DFT-r2SCAN gives TiNb2Mo5 (space group I4/mmm) a modulus of rigidity of 74.2 GPa, a Young's modulus of 201 GPa, a Poisson's ratio (μ) of 0.35, a density ρ of 9.19 g/cc, a B of 228 GPa and a universal anisotropy factor AU of 0.80. DFT-r2SCAN gives orthorhombic Y₂Zn₅Si (space group Cmcm, no. 63) a worst-axis ρ0λ of 47.9 ×10⁻¹⁶ Ω m². DFT-r2SCAN predicts that hexagonal W₇MoSe₁₆ (space group P6̄m2, no. 187) has a phonon-induced slope of Eg(T) at room temperature without thermal expansion of -0.19 meV/K, a constant-volume zero-point band-gap renormalisation of -27 meV and an electron-phonon renormalization of the band gap at room temperature (fixed lattice) of -65 meV. DFT-r2SCAN predicts that HgZnO2 (space group R-3m) has a density ρ of 9.20 g/cc, an energy above the lowest-energy combination of other phases of 58 meV per atom and a cohesive energy Ec of 2.87 eV atom⁻¹. r²SCAN+rVV10 with HSE06 band edges predicts that a vacancy on the Se sublattice in orthorhombic Ba₃ThSe₅S₂ (space group Imm2, no. 44) (Wyckoff 4d, x = 0, y = 0.4, z = 0.62, most favourable chemical potentials for this defect) (remark: further charges may be stable) has an E_f(q = 0, EF = E_VBM) of 0.64 eV. DFT-r2SCAN gives Ti4CoSi (space group P4/mcc) a 3d-projected electron count per Ti site in the occupied bands of 2.9, an occupied Ti 3d band center relative to the Fermi level of -1.39 eV, a 3d-projected electron count per Co site in the occupied bands of 7.9, an occupied Co 3d band center relative to the Fermi level of -2.16 eV, a 3p-projected electron count per Si site in the occupied bands of 3.2 and an occupied Si 3p band center relative to the Fermi level of -3.35 eV. r²SCAN + spin-orbit coupling predicts that monoclinic NbVO₄ (space group P2₁/c, no. 14) has an orbital moment μL of Nb for b-axis magnetisation of -0.004 Bohr magnetons and an orbital moment μL of V for b-axis magnetisation of -0.028 Bohr magnetons. r²SCAN+rVV10 predicts that monoclinic MnRhSb₆ (space group C2/m, no. 12) has a magnitude of the spin contribution to the manganese magnetic moment in the presence of SOC of 3.32 Bohr magnetons. DFT-r2SCAN gives monoclinic PdPt₂In₂ (space group C2/c, no. 15) a real part of the dielectric function at 633 nm of -6.4 and an imaginary dielectric function ε2(633 nm) of 15. DD-RSH-CAM predicts that F substituting for O in aragonite CaCO₃ (space group Pnma, no. 62) (Wyck. 4c, x/a = 0.1, y/b = 0.25, z/c = 0.58) (remark: further charges may be stable) has a (+/-) charge transition level above the VBM of 5.17 eV and a (+/-) charge transition level below the CBM of 3.89 eV. DFT-r2SCAN gives cubic MnCoRuSb (space group F4̄3m, no. 216) a local magnetic moment on Mn of 3.62 Bohr magnetons, a local magnetic moment on Co of 1.39 Bohr magnetons and a local magnetic moment on Ru of 0.16 Bohr magnetons. DFT-r2SCAN predicts that orthorhombic FrTl₂F₇ (space group Cmmm, no. 65) has an energy above the convex hull of 0.0 meV per atom, a density ρ of 7.18 g/cc and a formation energy with SOC of -2.216 eV atom⁻¹. DFT-r2SCAN gives tetragonal FePt₆Zn (space group P4/mmm, no. 123) a d ln M/d ln V of 0.82 and a B of 241 GPa. r²SCAN+rVV10 gives SrPb2Sb2 (space group R-3m) a Vzz at the Sr nucleus of 0.53 ×10²¹ V/m², an asymmetry parameter η of the Sr EFG tensor of 0.00, a magnitude of the Sr quadrupole coupling constant of 3.90 MHz, a position of the highest-frequency peak in the strontium NQR spectrum of 0.650 MHz, a Vzz at the Pb nucleus of -3.75 ×10²¹ V/m² and an asymmetry parameter η of the Pb EFG tensor of 0.00. DFT-r2SCAN predicts that tetragonal NiRuGa₂ (space group P4/mmm, no. 123) (remark: metallic, and in good metals electrons carry most of the heat) has a bulk-to-shear modulus ratio of 2.26, a longitudinal wave velocity of 5.75 km s⁻¹, a transverse sound velocity of 3.03 km s⁻¹, a Debye-averaged speed of sound of 3.39 km s⁻¹, a Debye characteristic temperature of 432 K and a minimum lattice thermal conductivity κ_min of 1.2 W/mK. DFT-r2SCAN gives tetragonal Sr₂Pt₄AuSb₃ (space group P4̄m2, no. 115) a calculated Eg^SOC of 0.00 eV. r²SCAN+D3(BJ) predicts that LaSc2LuO6 (space group P3m1) has a mean atomic volume of 12.7 A^3/atom. DFT-r2SCAN gives hexagonal Ti₄AuAlC₂ (space group P6̄m2, no. 187) a mean atomic volume of 13.8 A^3/atom. DFT-PBEsol gives monoclinic Pb₃MoO₆ (space group C2/m, no. 12) (biaxial ε∥ = -2%, (001) plane) a lowest photon energy hν with α ≥ 10 μm⁻¹ of 1.987 eV, a reflectance R at λ = 589 nm of 35.80 %, a refractive index at 589 nm of 3.855, an absorption index k at 589 nm of 0.667, a refractive index at 193 nm of 2.042 and an absorption index k at 193 nm of 1.429. DFT-r2SCAN predicts that monoclinic Mn₂AuN (space group P2₁/m, no. 11) has a Mn 3d contribution to N(EF) in states per eV per Mn atom of 0.35, an Au 5d contribution to N(EF) in states per eV per Au atom of 0.087 and a N 2p contribution to N(EF) in states per eV per N atom of 0.18. DFT-r2SCAN predicts that orthorhombic LaCo₂Si (space group Cmcm, no. 63) has an ωp of 2.96 eV, an rms band velocity at the Fermi level of 3.33 ×10⁵ m/s, a ρ0λ product of 19.9 ×10⁻¹⁶ Ω m², a minimum plasma energy ħω_p of 2.21 eV, a maximum plasma frequency of 3.34 eV and a best-axis ρλ of 16.0 ×10⁻¹⁶ Ω m². DFT-r2SCAN predicts that Ti4Au3Al2 (space group C2/m) has a Vzz at the Al nucleus of 1.73 ×10²¹ V/m², an asymmetry parameter η of the Al EFG tensor of 0.39, a magnitude of the Al quadrupole coupling constant of 6.13 MHz and a position of the highest-frequency peak in the aluminum NQR spectrum of 1.79 MHz. r²SCAN+U+rVV10 predicts that triclinic C₁₀H₁₆CoO₁₀ (space group P1̄, no. 2) has a single-crystal elastic constant C11 of 60.3 GPa, a single-crystal elastic constant C12 of 15.4 GPa, a single-crystal elastic constant C13 of 37.0 GPa, a single-crystal elastic constant C22 of 31.3 GPa, a single-crystal elastic constant C23 of 14.5 GPa and a single-crystal elastic constant C33 of 52.2 GPa. DFT-r2SCAN predicts that monoclinic Sc₄PTe₂S (space group P2/m, no. 10) has a single-crystal elastic constant C44 of 64.0 GPa, a single-crystal elastic constant C55 of 63.5 GPa, a single-crystal elastic constant C66 of 56.2 GPa, a single-crystal elastic constant C15 of -17.5 GPa, a single-crystal elastic constant C25 of 17.2 GPa and a single-crystal elastic constant C35 of -0.2 GPa. r²SCAN+rVV10 predicts that triclinic Ba₈Pd₂As (space group P1̄, no. 2) has an E_exf of 50.4 meV Å⁻², an energy of exfoliation of 289 meV per atom, a N(EF) of the monolayer of 0.67 per eV per atom, a work function difference ΔΦ between the two faces of the monolayer of 0.06 eV and a net magnetisation M of the isolated layer of 2.62 μB per formula unit. PET-OMAD-S (machine-learned potential) predicts that monoclinic Pb₂Ge₃C (space group Cm, no. 8) (remark: without LO-TO splitting) has a highest phonon wavenumber at q = 0 (without LO–TO splitting) of 590 1/cm. r²SCAN+rVV10 gives R-3m CuRhO2(10-14) on Fm-3m Mg2Si(110) a shortest interfacial contact distance of 1.74 Å. DFT-r2SCAN predicts that trigonal MgPdF₆ (space group P3̄1c, no. 163) has a ν of the strongest IR band of 573 1/cm, an intensity of the strongest IR band of 769 km/mol, an infrared intensity sum of 2225 km/mol and a highest LO frequency of the IR-active modes of 676 1/cm. DFT-r2SCAN gives tetragonal VNi₅Zn₄ (space group P4/mmm, no. 123) a V 3d contribution to N(EF) in states per eV per V atom of 1.43, a Ni 3d contribution to N(EF) in states per eV per Ni atom of 0.46 and a Zn 3d contribution to N(EF) in states per eV per Zn atom of 0.011. r²SCAN+rVV10 gives triclinic C₁₉H₁₇NS (space group P1̄, no. 2) a Vzz at the N nucleus of -9.91 ×10²¹ V/m², an asymmetry parameter η of the N EFG tensor of 0.33, a magnitude of the N quadrupole coupling constant of 4.90 MHz, a position of the highest-frequency peak in the nitrogen NQR spectrum of 4.08 MHz, a Vzz at the S nucleus of -25.4 ×10²¹ V/m² and an asymmetry parameter η of the S EFG tensor of 0.63. DFT-r2SCAN predicts that hexagonal Sc₃PdZn₃Ge₂ (space group P6̄2m, no. 189) has an average Sc Bader charge of 1.56 e, an average Pd Bader charge of -1.36 e, an average Zn Bader charge of -0.07 e and an average Ge Bader charge of -1.55 e. r²SCAN+rVV10 with HSE06 band edges gives Ge(100) (Fd3̄m) on Ba₃In₂O₆(001) (I4/mmm) a valence band offset of the film with respect to the substrate of 2.25 eV and a conduction band offset of the film with respect to the substrate of 0.810 eV.